First-principles data

Calculations on AuCa₂Ga [P2₁/m] with r2SCAN meta-GGA yield a width of hyperbolic range of 0.00 eV and a mean interband ε2 from 800 to 2500 nm of 35.

With r2SCAN meta-GGA, we obtain for BaCaH₂O₈P₂ [P2₁/c] a hole mass (along c) of 8.2 m_e, a hole mass (along b) of 9.4 m_e and a hole mass (normal to the bc plane) of 41 m_e.

With MACE-MPA-0 (machine-learned potential), we obtain for Mo₂Si₄TiW [Pmm2] (remark: doubtful: it relaxed to a cell whose proportions differ from the given one's by over 8%) a lowest optical phonon at the zone centre (negative if imaginary) of 65.57 cm⁻¹.

Calculations on Al₂S₄Ti [P4₁22] with r2SCAN+rVV10 yield a formation energy of -1.32 eV per atom.

With r2SCAN+rVV10, we obtain for Sn2ZrS4Te2 [P-3m1] a density of 5.050 g/cm³, a mean distance to the nearest neighbour of 2.671 Å, a lattice constant a of 3.794 Å, a lattice constant c of 18.78 Å and a mean distance from the Sn site to its 3 nearest neighbours of 2.616 Å.

Calculations on AlNNd₂O₃ [I4mm] with r2SCAN meta-GGA (remark: 4f levels left out) yield an energy above hull of 22 meV/atom and a density of 7.26 g/cm³. Measurements on it find a density of 7.05 g/cm³ (tetragonal, experimental, not X-ray).

With r2SCAN meta-GGA, we obtain for Ba2MgPt2In3 [Cm] a field gradient Vzz (Mg) of 2.40 ×10²¹ V/m², a field gradient's asymmetry (Mg) of 0.10, a quadrupole coupling size (Mg) of 11.5 MHz and a highest NQR line (Mg) of 3.45 MHz.

With HISS, we obtain for WCrB2 [Amm2] a density of states within about 0.2 eV of the Fermi level of 0.320 states/eV per atom and a mean Fermi velocity of 6.430 10⁵ m/s.